Calculated properties

- a-(HfO2)0.543(ZrO2)0.309(Lu2O3)0.064(TiO2)0.085: r2SCAN+rVV10 (remark: a learned potential made the glass) electronic dielectric constant ε_el 4.51, ε(0) 21.1
- a-(ZnO)0.78(SnO2)0.22: r2SCAN+rVV10 (remark: a learned potential made the glass) electronic dielectric constant ε_el 4.35, ε(0) 14.7
- a-(SiO2)0.316(SrO)0.294(Al2O3)0.13(ZrO2)0.26: r2SCAN+rVV10 (remark: a learned potential made the glass) electronic dielectric constant ε_el 3.03, ε(0) 10.7
- a-(HfO2)0.824(Ta2O5)0.176: r2SCAN+rVV10 (remark: a learned potential made the glass) electronic dielectric constant ε_el 4.36, ε(0) 20.2
- a-(Nb2O5)0.222(Ta2O5)0.044(TeO2)0.734: r2SCAN+rVV10 (remark: a learned potential made the glass) electronic dielectric constant ε_el 4.71, ε(0) 28.7
- a-Se: r2SCAN+rVV10 (remark: a learned potential made the glass) electronic dielectric constant ε_el 7.12, ε(0) 8.29
- a-Si66H34 (at.%, density 2.218 g/cm³): r2SCAN+rVV10 (remark: a learned potential made the glass) electronic dielectric constant ε_el 13.4, ε(0) 15.8
- amorphous 62.5Al2O3-37.5P2O5 (mol%): r2SCAN+rVV10 (remark: a learned potential made the glass) electronic dielectric constant ε_el 2.41, ε(0) 5.62
- a-(SiO2)0.697(Al2O3)0.124(CaO)0.18: r2SCAN+rVV10 (remark: a learned potential made the glass) electronic dielectric constant ε_el 2.44, ε(0) 6.18
- a-Si43N31H26 (at.%, density 2.495 g/cm³): r2SCAN+rVV10 (remark: a learned potential made the glass) electronic dielectric constant ε_el 6.38, ε(0) 11.2
- a-(ZrO2)0.667(Bi2O3)0.267(Nb2O5)0.067: r2SCAN+rVV10 (remark: a learned potential made the glass) electronic dielectric constant ε_el 5.02, ε(0) 26.8
- a-(Al2O3)0.75(La2O3)0.25: r2SCAN+rVV10 (remark: a learned potential made the glass) electronic dielectric constant ε_el 3.21, ε(0) 13.2
- a-Ge28Si17Te29Se26: r2SCAN+rVV10 (remark: a learned potential made the glass) electronic dielectric constant ε_el 10.4, ε(0) 16.6
- a-(SiO2)0.891(B2O3)0.036(ZnO)0.073: r2SCAN+rVV10 (remark: a learned potential made the glass; the cells have voids) electronic dielectric constant ε_el 2.24, ε(0) 4.45
- amorphous Zr50Hf27La23 oxide: r2SCAN+rVV10 (remark: a learned potential made the glass) electronic dielectric constant ε_el 4.48, ε(0) 25.5
- amorphous Hf60Si21Al19 oxide: r2SCAN+rVV10 (remark: a learned potential made the glass) electronic dielectric constant ε_el 3.59, ε(0) 14.3